Simulation summary

| crystal | space group | system | method | energy of cleavage [J m⁻²] |
|---|---|---|---|---|
| α-GeS | - | sheet, layer count 1 | rev-vdW-DF2 | 0.50 |
| Ge$_{4}$S$_{2}$SeTe | No. 6 | sheet, 2-layer stack | rev-vdW-DF2 | 0.46 |
| 3R-MoS$_{2}$ | - | sheet, 4-layer stack | PET-OMAD-S+D3(BJ) (machine-learned potential) | 0.93 |
| BN | No. 187 | sheet, 5-layer stack | rev-vdW-DF2 | 0.39 |
| LuOBiS$_{2}$ | No. 129 | sheet, 2-layer stack | r2SCAN+D3(BJ) | 0.59 |
| Sb$_{2}$SeTe$_{2}$ | No. 160 | sheet, 2-layer stack | PET-OMat-S+D3(BJ) (machine-learned potential) | 0.42 |
| NbWS$_{3}$Se | No. 8 | sheet, layer count 1 | PBE+D3(BJ) | 0.54 |
| ordered MoTe$_{0.5}$S$_{1.5}$ | No. 8 | sheet, layer count 1 | PET-OMAD-S+D3(BJ) (machine-learned potential) | 0.91 |